DFT results

Calculations on SnCl₃Br (Pmn2₁, No. 31) (at 1 GPa) with r²SCAN+D3(BJ) yield an average electron effective mass of 0.70 m0. Calculations on Y₂ScAlO₆ (P2₁/c, No. 14) with vdW-DF3-opt2 yield an average electron effective mass of 1.30 m0. With TASK, we obtain for CdZn₅STe₃Se₂ (Pm, No. 6) an average electron effective mass of 0.17 m0. Calculations on Tl₂MnBrCl₅ (I4mm, No. 107) with LDA yield an average electron effective mass of 0.59 m0. With r²SCAN+rVV10, we obtain for Rb₂NbI₆ (C2/m, No. 12) an average electron effective mass of 3.80 m0. Calculations on Na3NO3Se (R3c) (on the lattice of Ag3NO3Se) with HLE17 yield an average electron effective mass of 0.67 m0. With r²SCAN+rVV10, we obtain for Ba₈As₅I (I-4, No. 82) an average electron effective mass of 0.62 m0. With r²SCAN+U+rVV10, we obtain for CsLiMnCl₄ (P2₁/m, No. 11) an average electron effective mass of 3.90 m0. With r²SCAN+U, we obtain for CuFeO₃ (R-3, No. 148) an average electron effective mass of 2.20 m0. With WC, we obtain for BSiAsN4 (R3) an average electron effective mass of 0.90 m0. With PBEsol, we obtain for MgGa₂Se₄ (P-42m, No. 111) (on the lattice of MgIn2Se4) an average electron effective mass of 0.13 m0. Calculations on Sr₄As₂Se (Fd-3m, No. 227) with r²SCAN+rVV10 yield an average electron effective mass of 0.37 m0. With PBEsol, we obtain for Na₂ScO₆I (R-3, No. 148) an average electron effective mass of 0.73 m0. With PBEsol, we obtain for SrCaI2Br2 (P-1) an average electron effective mass of 0.43 m0. Calculations on Pb₂CaB₂Se₆ (C2/m, No. 12) with r2SCAN yield an average electron effective mass of 0.31 m0. With r2SCAN, we obtain for MgYScHfO₆ (R3, No. 146) (remark: doubtful) an average electron effective mass of 1.41 m0.